{"formula": "TaP", "sg": "#187", "xc": "DFT-PBE", "conventional cell volume (Z = 1) [Å³]": 31.84}
{"formula": "Nb₂SiP", "sg": "#99", "xc": "DFT-r2SCAN", "unit cell volume (Z = 1) [Å³]": 63.20}
{"formula": "Pt₅Au", "sg": "#123", "xc": "PET-OMat-S (machine-learned potential)", "cell volume V (Z = 1) [Å³]": 95.80}
{"formula": "Y₃GaS₆", "sg": "#36", "xc": "DFT-r2SCAN", "volume of the conventional unit cell (40 atoms) [Å³]": 916.8}
{"formula": "Pd₅ZnP", "sg": "#123", "xc": "DFT-r2SCAN", "cell volume (Z = 1) [Å³]": 103.2}
{"formula": "ScV₂N₂Cl", "sg": "#187", "xc": "SCAN", "cell volume V (Z = 1) [Å³]": 73.54}
{"formula": "NaHF₂", "sg": "#140", "xc": "revPBE", "unit cell volume (Z = 4) [Å³]": 177.7}
{"formula": "CaYSe₂", "sg": "#166", "xc": "DFT (LDA)", "unit cell volume (hexagonal axes) [Å³]": 278.0, "number of formula units Z": 3, "volume per atom [Å³]": 23.17}
{"formula": "Ni₃Al₇", "sg": "#229", "xc": "EAM (force field)", "unit cell volume (40 atoms) [Å³]": 663.7}
{"formula": "La5Ag2Au", "sg": "I4/mcm", "xc": "DFT-r2SCAN", "unit cell volume [Å³]": 975.0, "number of formula units Z": 4}
{"formula": "Lu3C2Cl", "sg": "P-3m1", "xc": "DFT-r2SCAN", "unit-cell volume (Z = 1) [Å³]": 102.9}
{"formula": "Fe₃Ag₂Au₃", "sg": "#123", "xc": "DFT-r2SCAN", "conventional cell volume (8 atoms) [Å³]": 123.4}
{"formula": "NbBBi", "sg": "#63", "xc": "DFT-r2SCAN", "conventional cell volume (Z = 4) [Å³]": 220.9}
{"formula": "Ru₂Ga₃", "sg": "#139", "xc": "HISS", "unit-cell volume [Å³]": 135.1, "number of atoms in the cell": 10}
{"formula": "Mg₄Pd₆SnPb", "sg": "#12", "xc": "DFT-HSE06", "unit cell volume [Å³]": 402.9, "number of atoms in the cell": 24, "volume per atom [Å³]": 16.79}
{"formula": "Fe₇Ni₅", "sg": "#123", "xc": "DFT-r2SCAN", "unit cell volume [Å³]": 135.7, "number of atoms in the cell": 12}
{"formula": "SrCuH₃", "sg": "#36", "xc": "DFT-r2SCAN", "unit-cell volume (Z = 4) [Å³]": 246.9, "volume per atom [Å³]": 12.34}
{"formula": "SrO₂", "sg": "#71", "xc": "DFT-HSE06", "cell volume [Å³]": 91.93, "number of formula units Z": 2}
{"formula": "Cu₂ZrO₃", "sg": "#2", "xc": "DFT-r2SCAN", "unit cell volume (Z = 12) [Å³]": 902.2, "volume per atom [Å³]": 12.53}
{"formula": "β-Al2TiO5", "sg": "Cmcm", "xc": "DFT (LDA)", "volume of the conventional unit cell [Å³]": 318.3, "number of atoms in the cell": 32}
{"formula": "AlSb", "sg": "P42/mnm", "xc": "PET-OMAD-S (machine-learned potential)", "unit cell volume (Z = 4) [Å³]": 245.0}
{"formula": "Ba₈Sr₃CaW₄O₂₄", "sg": "#2", "xc": "DFT-r2SCAN", "unit-cell volume [Å³]": 623.6, "number of atoms in the cell": 40, "volume per atom [Å³]": 15.59}
{"formula": "Co4GeSi", "sg": "P4/mmm", "xc": "DFT-r2SCAN", "remark": "doubtful", "volume of the conventional unit cell [Å³]": 75.23, "number of formula units Z": 1, "volume per atom [Å³]": 12.54}
{"formula": "Rb₂TeBr₃Cl₃", "sg": "#8", "xc": "HSE12", "conventional cell volume (18 atoms) [Å³]": 626.2}
{"formula": "SrMgPaN3", "sg": "P21/m", "xc": "DFT-r2SCAN", "volume of the conventional unit cell (Z = 2) [Å³]": 202.0}
{"formula": "Y₃InC", "sg": "#221", "xc": "DFT-PBEsol", "cell volume [Å³]": 114.8, "number of atoms in the cell": 5, "volume per atom [Å³]": 22.97}
{"formula": "Ag₂As₂O₇", "sg": "#227", "xc": "DFT-r2SCAN", "unit cell volume (Z = 8) [Å³]": 919.6}
{"formula": "Mg₆IrRh₂", "sg": "#164", "xc": "AM05", "unit-cell volume (Z = 1) [Å³]": 147.8}
{"formula": "BaLa₂ZnSe₅", "sg": "#140", "xc": "PET-MAD-S 1.6 (machine-learned potential)", "volume of the unit cell [Å³]": 988.0, "number of atoms in the cell": 36}
{"formula": "zinc-blende SiGe", "xc": "DFT-PBE", "volume of the unit cell [Å³]": 175.5, "number of formula units Z": 4, "volume per atom [Å³]": 21.94}
{"formula": "CsLiCd₃S₄", "sg": "#160", "xc": "DFT-r2SCAN", "volume of the conventional unit cell (hexagonal axes, 27 atoms) [Å³]": 695.0}
{"formula": "Rb₄RhSbCl₁₂", "sg": "#123", "xc": "r2SCAN+rVV10", "unit-cell volume [Å³]": 485.1, "number of atoms in the cell": 18, "volume per atom [Å³]": 26.95}